DFT results

GaAlF6 (space group Imma) | r²SCAN | volume of the conventional unit cell (32 atoms) 476.5 Å³
monoclinic C14H6AgN7O3 (space group Cm, no. 8) | r2SCAN+rVV10 | volume of the conventional unit cell 726.6 Å³ | number of atoms in the cell 62
Br$_{2}$Ca (space group R$\bar{3}$m, #166) | PBEsol+D3(BJ) | volume of the conventional unit cell (hexagonal axes) 268.6 Å³ | number of formula units Z 3
BiF$_{6}$Sc (space group R$\bar{3}$, #148) | PET-MAD-S 1.6 (machine-learned potential) | volume of the conventional unit cell (hexagonal axes) 472.1 Å³ | number of atoms in the cell 24
HgTiO3 (space group R3c) | r2SCAN+rVV10 | volume of the conventional unit cell (hexagonal axes) 341.7 Å³ | number of atoms in the cell 30
Ba3Hf3Al2C2 (space group P-4m2) | PET-OMat-S (machine-learned potential) | volume of the conventional unit cell (10 atoms) 253.6 Å³
FeLiO$_{2}$ (space group I4$_{1}$/amd, #141) | GGA-PBEsol | volume of the conventional unit cell (32 atoms) 284.2 Å³
Gd$_{2}$OsRe$_{3}$ (space group P6$_{3}$/mmc, #194) | PBE+U | volume of the conventional unit cell 226.1 Å³ | number of atoms in the cell 12